SnZn<sub>2</sub>Ni<sub>8</sub> (C2/m, #12) was studied in r2SCAN, where its DOS at the Fermi level equals 0.72 per eV per atom. Within r2SCAN, Sr<sub>3</sub>Ba<sub>2</sub>Ge<sub>4</sub> (P2<sub>1</sub>/c, #14) is found to have a plasma energy of 0.92 eV, a root-mean-square Fermi velocity of 1.39 ×10⁵ m/s, a ρ<sub>0</sub> × λ of 88.1 ×10⁻¹⁶ Ω m², a minimum unscreened plasma frequency of 0.72 eV, a highest plasma frequency ω<sub>p</sub> in any direction of 1.14 eV and a resistivity scaling figure of merit ρλ for the best axis of 60.4 ×10⁻¹⁶ Ω m². Within HSE06, MoTiNbSe<sub>6</sub> (P3m1, #156) (in the NbTiMoS<sub>6</sub> lattice) is found to have a calculated band gap of 0.00 eV. P63mc CdBr2(0001) on Pnma YF3(101) was studied in r2SCAN+rVV10, where its interface separation energy equals 0.232 J/m^2, its shortest nearest-neighbour distance across the interface equals 3.04 angstrom and its interfacial dipole equals -0.252 eV.